With DFT-r2SCAN, we obtain for indium monosulfide (Pnnm, No. 58) (T/K = 600) a lattice thermal conductivity of 3.0 W/(m K), an isotopically pure lattice thermal conductivity of 3.0 W/(m K), a lattice thermal conductivity in 100 nm grains of 1.9 W/(m K), a lattice thermal diffusivity of 1.8 mm²/s, an isochoric heat capacity of 1.63 MJ/(m³ K) and a heat capacity weighted anharmonic linewidth percent of frequency of 3.7.
Calculations on SrTbCuTe3 (Cmcm, No. 63) with DFT-HSE06 (remark: 4f levels left out) yield a calculated band gap of 1.16 eV.
With DFT-r2SCAN, we obtain for Ag3Au4Ga (I4/mmm, No. 139) an interband ε2 (0.5 eV) of 83, an interband ε2 (0.75 eV) of 64, an interband ε2 (1 eV) of 44, an interband ε2 (1.25 eV) of 19, an interband ε2 (1.5 eV) of 11 and an interband ε2 (2 eV) of 6.4.
With DFT-r2SCAN, we obtain for Zr2AuIn (P4/mmm, No. 123) a width of hyperbolic range of 0.00 eV and a mean interband ε2 from 800 to 2500 nm of 37.
Calculations on Al3N2As (I-4m2) (+0.75% biaxial strain in the (001) plane) with DFT-r2SCAN yield a lowest optical phonon at the zone centre (negative if imaginary) of 149.9 cm⁻¹.
Calculations on YAs/AlGaN2(000-1) with DFT-r2SCAN yield an interface energy of 1.91 J/m².
With Boltzmann equation in r2SCAN+U, we obtain for Cr2UO6 (P-31m, No. 162) (remark: without scattering by spins) a ratio of the best direction's lattice thermal conductivity to the worst's at 300 K by the Boltzmann equation in r2SCAN+U of 1.07, a lattice thermal conductivity in its worst direction at 300 K by the Boltzmann equation in r2SCAN+U of 24.18 W/(m K), a mean lattice thermal conductivity at 300 K by the Boltzmann equation in r2SCAN+U of 24.73 W/(m K) and a mean lattice thermal conductivity in r2SCAN+U at 300 K in grains of 20 nm of 6.89 W/(m K).
With HSE06 + SOC, we obtain for electrons in the conduction band of Sr5As2P6 (C2/m, No. 12) a Seebeck coefficient at 900 K (doping 1e+18 per cm³) of -689 μV/K, a Seebeck coefficient at 900 K (doping 1e+19 per cm³) of -491 μV/K, a Seebeck coefficient at 900 K (doping 1e+20 per cm³) of -298 μV/K and a Seebeck coefficient at 900 K (doping 1e+21 per cm³) of -117 μV/K.